Simulation summary

junction between InGaSb (68.75% In) and InSb on a (001) InSb substrate by HSE06 + SOC (remark: a layer has next to no gap) -> CBM of the second layer relative to the first layer 0.114 eV, VBM of the first layer relative to the second layer 0.091 eV, theoretical band gap of the first layer -0.128 eV, theoretical band gap of the second layer 0.077 eV
double perovskite Sr2CdWO6 (P21/c) by r2SCAN -> phonon free energy F_ph(50 K) 56 meV/atom, phonon free energy F_ph(100 K) 53 meV/atom, phonon free energy F_ph(200 K) 41 meV/atom, phonon free energy F_ph(298 K) 20 meV/atom, phonon free energy F_ph(600 K) -83 meV/atom, phonon free energy F_ph(1000 K) -275 meV/atom